Computed values

At the r2SCAN level, L12 LaSn3 in Pm-3m shows an energy above hull (E$_{hull}$) of 3 meV/atom, an E$_{coh}$ of 3.99 eV atom⁻¹, a DOS at E$_F$ of 0.71 per eV per atom, an unrenormalized Sommerfeld coefficient γ$_0$ of 6.64 mJ/(mol K²), a density ρ of 7.43 g/cc and a DFT+SOC formation energy of -0.559 eV atom⁻¹. As measured, LaSn3 (Pm-3m) has a Sommerfeld coefficient of 11.6 mJ/(mol K²) and a formation enthalpy of -60.6 kcal/mol (AuCu3 type). According to r2SCAN, La2NiIr2 in Immm has an energy above hull (E$_{hull}$) of 43 meV/atom, an E$_{coh}$ of 5.97 eV atom⁻¹, a DOS at E$_F$ of 0.43 per eV per atom, an unrenormalized Sommerfeld coefficient γ$_0$ of 5.05 mJ/(mol K²), a density ρ of 11.4 g/cc and a DFT+SOC formation energy of -0.609 eV atom⁻¹. According to r2SCAN, La$_{12}$Ni$_6$Bi in Im$\bar{3}$ has an energy above hull (E$_{hull}$) of 8 meV/atom, an E$_{coh}$ of 4.41 eV atom⁻¹, a DOS at E$_F$ of 1.21 per eV per atom, an unrenormalized Sommerfeld coefficient γ$_0$ of 54.3 mJ/(mol K²), a density ρ of 6.80 g/cc and a DFT+SOC formation energy of -0.332 eV atom⁻¹. According to r2SCAN, WCrB$_2$ in Amm2 has an energy above hull (E$_{hull}$) of 2 meV/atom, an E$_{coh}$ of 6.36 eV atom⁻¹, a DOS at E$_F$ of 0.52 per eV per atom, an unrenormalized Sommerfeld coefficient γ$_0$ of 4.92 mJ/(mol K²), a density ρ of 11.21 g/cc and a DFT+SOC formation energy of -0.390 eV atom⁻¹. According to r2SCAN, Y2RuIrAl in Imm2 has an energy above hull (E$_{hull}$) of 0.0 meV/atom, an E$_{coh}$ of 5.82 eV atom⁻¹, a DOS at E$_F$ of 0.47 per eV per atom, an unrenormalized Sommerfeld coefficient γ$_0$ of 5.60 mJ/(mol K²), a density ρ of 8.25 g/cc and a DFT+SOC formation energy of -0.761 eV atom⁻¹. According to r2SCAN, GaZrS in P4/nmm has an energy above hull (E$_{hull}$) of 29 meV/atom, an E$_{coh}$ of 5.07 eV atom⁻¹, a DOS at E$_F$ of 0.40 per eV per atom, an unrenormalized Sommerfeld coefficient γ$_0$ of 2.82 mJ/(mol K²) and a density ρ of 5.96 g/cc. At the r2SCAN level, Y$_4$CSeS$_2$ in P2/m shows an energy above hull (E$_{hull}$) of 40 meV/atom, an E$_{coh}$ of 5.91 eV atom⁻¹, a DOS at E$_F$ of 0.29 per eV per atom, an unrenormalized Sommerfeld coefficient γ$_0$ of 5.36 mJ/(mol K²) and a density ρ of 5.08 g/cc. At the r2SCAN level, Ca$_5$Ag$_2$Sn$_5$ in C2/m shows an energy above hull (E$_{hull}$) of 69 meV/atom, an E$_{coh}$ of 3.29 eV atom⁻¹, a DOS at E$_F$ of 0.40 per eV per atom, an unrenormalized Sommerfeld coefficient γ$_0$ of 11.3 mJ/(mol K²), a density ρ of 5.18 g/cc and a DFT+SOC formation energy of -0.592 eV atom⁻¹. According to r2SCAN, V6CrFe2 in P-3m1 has an energy above hull (E$_{hull}$) of 54 meV/atom, an E$_{coh}$ of 4.56 eV atom⁻¹, a DOS at E$_F$ of 0.80 per eV per atom, an unrenormalized Sommerfeld coefficient γ$_0$ of 16.92 mJ/(mol K²) and a density ρ of 6.88 g/cc. At the r²SCAN+U level, NiSbO$_4$ in I4$_1$md shows an energy above hull (E$_{hull}$) of 67 meV/atom, a DOS at E$_F$ of 0.03 per eV per atom, an unrenormalized Sommerfeld coefficient γ$_0$ of 0.42 mJ/(mol K²), a density ρ of 6.37 g/cc and a DFT+SOC formation energy of -1.349 eV atom⁻¹. At the r2SCAN level, La$_3$YNi$_4$ in Pmm2 shows an energy above hull (E$_{hull}$) of 8 meV/atom, an E$_{coh}$ of 4.60 eV atom⁻¹, a DOS at E$_F$ of 0.73 per eV per atom, an unrenormalized Sommerfeld coefficient γ$_0$ of 13.76 mJ/(mol K²) and a density ρ of 6.98 g/cc. According to r2SCAN, LuCuIn in P$\bar{6}$2m has an energy above hull (E$_{hull}$) of 0.0 meV/atom, an E$_{coh}$ of 4.00 eV atom⁻¹, a DOS at E$_F$ of 0.32 per eV per atom, an unrenormalized Sommerfeld coefficient γ$_0$ of 2.28 mJ/(mol K²) and a density ρ of 9.87 g/cc.